Calculated properties

| Formula | Symmetry | Method | Calculated energy gap [eV] |
|---|---|---|---|
| Na2TiO3 | Cmc21 | HSE06 | 5.78 |